Computed values

Compound & Space group & Method & Result \\
\hline
Ca2Cu4SnAs3 & P-4m2 & r²SCAN & electron occupation of the 3d subshell per copper atom 9.8; normalized first moment of the occupied Cu 3d projected density of states about EF -3.25 eV; electron occupation of the 5s subshell per tin atom 1.6; normalized first moment of the occupied Sn 5s projected density of states about EF -7.30 eV; electron occupation of the 5p subshell per tin atom 3.0; normalized first moment of the occupied Sn 5p projected density of states about EF -3.52 eV \\
La2Rh2Si & C2/c & r²SCAN & electron occupation of the 3p subshell per silicon atom 2.7; normalized first moment of the occupied Si 3p projected density of states about EF -3.16 eV \\
Y6NiIn2 & P-62m & r²SCAN & electron occupation of the 4d subshell per yttrium atom 2.0; normalized first moment of the occupied Y 4d projected density of states about EF -1.30 eV; electron occupation of the 3d subshell per nickel atom 8.8; normalized first moment of the occupied Ni 3d projected density of states about EF -1.90 eV; electron occupation of the 5s subshell per indium atom 1.2; normalized first moment of the occupied In 5s projected density of states about EF -5.52 eV \\
C36H34N4O4 & No. 2 & r2SCAN+rVV10 & electron occupation of the 2p subshell per nitrogen atom 3.6; DOS-weighted average of E − E_VBM over occupied N 2p states -6.28 eV \\
SrPdCu2 & Pmmn & r²SCAN & electron occupation of the 4d subshell per palladium atom 9.6; normalized first moment of the occupied Pd 4d projected density of states about EF -3.00 eV; electron occupation of the 3d subshell per copper atom 9.8; normalized first moment of the occupied Cu 3d projected density of states about EF -2.82 eV \\
Pt2NiMg4 & No. 166 & r²SCAN & electron occupation of the 3d subshell per nickel atom 9.1; normalized first moment of the occupied Ni 3d projected density of states about EF -1.12 eV; electron occupation of the 5d subshell per platinum atom 9.5; normalized first moment of the occupied Pt 5d projected density of states about EF -3.34 eV \\
Nb2CoAu & P4/mmm & r²SCAN & electron occupation of the 4d subshell per niobium atom 4.4; normalized first moment of the occupied Nb 4d projected density of states about EF -2.23 eV; electron occupation of the 3d subshell per cobalt atom 7.7; normalized first moment of the occupied Co 3d projected density of states about EF -2.53 eV; electron occupation of the 5d subshell per gold atom 9.5; normalized first moment of the occupied Au 5d projected density of states about EF -5.19 eV \\
Tb3Rh3Ga8 & Immm & r²SCAN & electron occupation of the 4p subshell per gallium atom 2.2; normalized first moment of the occupied Ga 4p projected density of states about EF -3.28 eV \\
InZn2PdSr & No. 44 & r²SCAN & electron occupation of the 4d subshell per palladium atom 9.6; normalized first moment of the occupied Pd 4d projected density of states about EF -3.05 eV; electron occupation of the 3d subshell per zinc atom 10; normalized first moment of the occupied Zn 3d projected density of states about EF -7.39 eV; electron occupation of the 5s subshell per indium atom 1.6; normalized first moment of the occupied In 5s projected density of states about EF -5.57 eV \\
IrRhCrW & No. 47 & r²SCAN & electron occupation of the 5d subshell per iridium atom 7.9; normalized first moment of the occupied Ir 5d projected density of states about EF -3.71 eV \\
Ni3LaP2 & No. 12 & r²SCAN & electron occupation of the 5d subshell per lanthanum atom 2.3; normalized first moment of the occupied La 5d projected density of states about EF -3.08 eV; electron occupation of the 4f subshell per lanthanum atom 0.2; normalized first moment of the occupied La 4f projected density of states about EF -2.10 eV; electron occupation of the 3d subshell per nickel atom 8.9; normalized first moment of the occupied Ni 3d projected density of states about EF -2.23 eV \\
FeNi3Rh & P1 & r²SCAN & electron occupation of the 3d subshell per iron atom 6.6; normalized first moment of the occupied Fe 3d projected density of states about EF -3.45 eV; electron occupation of the 3d subshell per nickel atom 8.8; normalized first moment of the occupied Ni 3d projected density of states about EF -2.26 eV; electron occupation of the 4d subshell per rhodium atom 8.4; normalized first moment of the occupied Rh 4d projected density of states about EF -3.07 eV \\
RbZn2InCl6 & C2/c & r2SCAN+rVV10 & electron occupation of the 5p subshell per indium atom 0.9; electron occupation of the 3p subshell per chlorine atom 5.6; DOS-weighted average of E − E_VBM over occupied Cl 3p states -2.43 eV \\
KPO2NH & No. 148 & r²SCAN & electron occupation of the 2p subshell per nitrogen atom 4.4; DOS-weighted average of E − E_VBM over occupied N 2p states -3.92 eV; electron occupation of the 1s subshell per hydrogen atom 0.4; DOS-weighted average of E − E_VBM over occupied H 1s states -6.54 eV \\
Ir5MnMg2B2 & No. 127 & r²SCAN & electron occupation of the 3d subshell per manganese atom 5.5; normalized first moment of the occupied Mn 3d projected density of states about EF -2.90 eV; electron occupation of the 5d subshell per iridium atom 8.1; normalized first moment of the occupied Ir 5d projected density of states about EF -3.27 eV; electron occupation of the 2p subshell per boron atom 2.6; normalized first moment of the occupied B 2p projected density of states about EF -5.37 eV \\
Rb3Bi2Cl6F3 & P-3m1 & r2SCAN+rVV10 & electron occupation of the 3p subshell per chlorine atom 5.5; DOS-weighted average of E − E_VBM over occupied Cl 3p states -1.78 eV; electron occupation of the 2p subshell per fluorine atom 5.7; DOS-weighted average of E − E_VBM over occupied F 2p states -3.59 eV \\
SrCo(CO3)2 & P-1 & r2SCAN+U & electron occupation of the 3d subshell per cobalt atom 7.2; DOS-weighted average of E − E_VBM over occupied Co 3d states -2.38 eV; electron occupation of the 2p subshell per carbon atom 1.4; DOS-weighted average of E − E_VBM over occupied C 2p states -6.64 eV; electron occupation of the 2p subshell per oxygen atom 4.9; DOS-weighted average of E − E_VBM over occupied O 2p states -3.77 eV \\
Al7Au3Gd & No. 167 & r²SCAN & electron occupation of the 5d subshell per gadolinium atom 2.3; normalized first moment of the occupied Gd 5d projected density of states about EF -2.55 eV; electron occupation of the 4f subshell per gadolinium atom 7.0; normalized first moment of the occupied Gd 4f projected density of states about EF -5.53 eV; electron occupation of the 5d subshell per gold atom 9.5; normalized first moment of the occupied Au 5d projected density of states about EF -6.12 eV \\
Cu3Pd & No. 139 & r²SCAN & electron occupation of the 4d subshell per palladium atom 9.5; normalized first moment of the occupied Pd 4d projected density of states about EF -3.06 eV; electron occupation of the 3d subshell per copper atom 9.8; normalized first moment of the occupied Cu 3d projected density of states about EF -2.60 eV \\
CaY2Cu4Ga2 & C2/m & r²SCAN & electron occupation of the 4d subshell per yttrium atom 2.1; normalized first moment of the occupied Y 4d projected density of states about EF -2.16 eV; electron occupation of the 3d subshell per copper atom 9.7; normalized first moment of the occupied Cu 3d projected density of states about EF -3.41 eV; electron occupation of the 4s subshell per gallium atom 1.3; normalized first moment of the occupied Ga 4s projected density of states about EF -6.87 eV \\
Ca5MnS6 & C2/m & r²SCAN & electron occupation of the 3d subshell per manganese atom 5.3; DOS-weighted average of E − E_VBM over occupied Mn 3d states -2.36 eV; electron occupation of the 3p subshell per sulfur atom 5.4; DOS-weighted average of E − E_VBM over occupied S 3p states -1.85 eV \\
Sn2Zn2NaCs3 & No. 6 & r²SCAN & electron occupation of the 5p subshell per cesium atom 6.0; DOS-weighted average of E − E_VBM over occupied Cs 5p states -10.10 eV; electron occupation of the 3d subshell per zinc atom 10; DOS-weighted average of E − E_VBM over occupied Zn 3d states -7.17 eV; electron occupation of the 5s subshell per tin atom 1.7; DOS-weighted average of E − E_VBM over occupied Sn 5s states -6.46 eV \\
AlCuGeSe4 & No. 82 & r²SCAN & electron occupation of the 3d subshell per copper atom 9.8; DOS-weighted average of E − E_VBM over occupied Cu 3d states -1.37 eV; electron occupation of the 3p subshell per aluminum atom 1.7; electron occupation of the 4s subshell per germanium atom 1.3; DOS-weighted average of E − E_VBM over occupied Ge 4s states -9.64 eV; electron occupation of the 4p subshell per germanium atom 2.2 \\
Y2Ir3PtGe4 & P-4m2 & r²SCAN & electron occupation of the 4s subshell per germanium atom 1.3; normalized first moment of the occupied Ge 4s projected density of states about EF -9.75 eV; electron occupation of the 4p subshell per germanium atom 2.8; normalized first moment of the occupied Ge 4p projected density of states about EF -4.26 eV \\